Calculated properties

Calculations on Ti$_{2}$Fe$_{3}$Ga (#194) with DFT (r2SCAN) yield a cell volume V (12 atoms) of 161.8 Å³.

Calculations on GeSSe (C2) with DFT (LDA) yield a cell volume V of 283.0 Å³ and a number of atoms in the cell of 12.